Within r²SCAN, potassium gallium hydride (KGaH$_{2}$) (#62) is found to have a hole mass (along b) of 0.10 m_e, a hole mass (along c) of 13 m_e and a hole mass (along a) of 16 m_e.
Within r2SCAN+rVV10, CsScSe4 (P4/nbm) is found to have a hole mass (in the ab plane) of 0.30 m_e.
potassium holmium bismuth selenide (K$_{3}$HoBi$_{2}$Se$_{6}$) (#12) was studied in r2SCAN+rVV10, where its hole mass (along b) equals 0.55 m_e and its hole mass (along a) equals 0.59 m_e.
Within r2SCAN+U, V$_{2}$O$_{3}$F$_{3}$ (#1) is found to have a hole mass (at 12° from [1−10]) of 17 m_e and a hole mass (at 11° from [11−1]) of 27 m_e.
Within r²SCAN, Cu$_{3}$O$_{2}$(PO$_{4}$) (#36) is found to have a hole mass (along c) of 5.8 m_e, a hole mass (along b) of 8.7 m_e and a hole mass (along a) of 19 m_e.
PbBiFeTiO$_{6}$ (#44) was studied in r2SCAN+U, where its hole mass (along b) equals 0.42 m_e, its hole mass (along a) equals 0.81 m_e and its hole mass (along c) equals 11 m_e.
Within r2SCAN+rVV10, Ba$_{4}$SbAsI$_{2}$ (#10) is found to have a hole mass (along b) of 0.61 m_e and a hole mass (along [101]) of 2.6 m_e.
TlRuBrCl$_{6}$ (#1) was studied in r2SCAN+rVV10, where its hole mass (at 3° from [1−10]) equals 1.7 m_e and its hole mass (at 27° from [11−1]) equals 14 m_e.
InRhTeO$_{6}$ (#163) was studied in r²SCAN, where its hole mass (in the ab plane) equals 4.6 m_e and its hole mass (along c) equals 7.7 m_e.
C$_{8}$H$_{9}$NOS (#2) was studied in r2SCAN+rVV10, where its hole mass (at 8° from c) equals 1.8 m_e, its hole mass (at 11° from the normal to the ac plane) equals 9.0 m_e and its hole mass (at 13° from a) equals 16 m_e.
Ti(NO$_{3}$)$_{4}$ (#14) was studied in r2SCAN+rVV10, where its hole mass (at 25° from the normal to the bc plane) equals 16 m_e, its hole mass (at 25° from c) equals 24 m_e and its hole mass (along b) equals 35 m_e.
Within r2SCAN+rVV10, C$_{13}$H$_{10}$Cl$_{2}$N$_{2}$PdS (#2) is found to have a hole mass (at 11° from [1−1−1]) of 3.5 m_e and a hole mass (at 15° from [101]) of 19 m_e.